orthorhombic FeTa4Se4 (Pbam) / r2SCAN+rVV10 / unit cell volume (36 atoms) 798.8 Å³
Zr3Mo (Immm) / EAM (force field) / unit cell volume (8 atoms) 165.7 Å³ / volume per atom 20.72 Å³
orthorhombic ordered Mg0.5Cd0.5Te0.75Se0.25 (Cmm2) / r2SCAN+rVV10 / unit cell volume (16 atoms) 514.6 Å³
tetragonal Ca4YO4N (I4/mmm) / r2SCAN+rVV10 / unit cell volume (20 atoms) 277.6 Å³
ZnHg3Se4 (I-42m) / DFT (r2SCAN) / unit cell volume 442.3 Å³ / number of formula units Z 2
tetragonal Rb3VF5 (P4/mmm) / r2SCAN+U / unit cell volume (Z = 1) 167.0 Å³
Hf3W3C5 (Cm) / PET-OMat-S (machine-learned potential) / unit cell volume (Z = 2) 269.9 Å³
Pb2CGe (Fmm2) / BEEF-vdW / unit cell volume 469.3 Å³ / number of formula units Z 4
orthorhombic Sc4S3 (Cmmm) / DFT (r2SCAN) / unit cell volume (Z = 2) 268.2 Å³ / volume per atom 19.16 Å³
orthorhombic Ca2PtO4 (Pbam) / DFT (r2SCAN) / unit cell volume 175.6 Å³ / number of atoms in the cell 14 / volume per atom 12.54 Å³
orthorhombic NaRhBi (Pnma) / r2SCAN+rVV10 / unit cell volume (Z = 4) 262.8 Å³
triclinic Li5V4O9 (P1) / r2SCAN+U / unit cell volume (Z = 1) 154.8 Å³
tetragonal Ag2AuSbTe4 (I-42m) / hybrid DFT (HSE06) / unit cell volume (Z = 2) 526.1 Å³
orthorhombic Ga3Al2P2As3 (Imm2) / PET-OMat-S (machine-learned potential) / unit cell volume 449.9 Å³ / number of formula units Z 2
cubic MgSc2O4 (Fd-3m) / DFT (r2SCAN) / unit cell volume (Z = 8) 669.2 Å³
orthorhombic Bi2ONI (Cccm) / r2SCAN+D4 / unit cell volume (Z = 4) 439.6 Å³